DFT results

crystal, symmetry, system, theory, change in cell volume [%]
P2 Sc1 Ti1, R3̄m, under 15 GPa, r2SCAN meta-GGA, -9.669
S1 Se7 Sn3 Ti1, P3m1, under 1 GPa, r2SCAN+D3(BJ), -3.149
Ga1 N3 Sc2, I4/mmm, under 6 GPa, HSE06 hybrid DFT, -2.599
RaSnF6, R-3, at 12 GPa, r2SCAN meta-GGA, -15.90
Bi2 Te3, R3̄m, under 3 GPa, r2SCAN meta-GGA, -5.591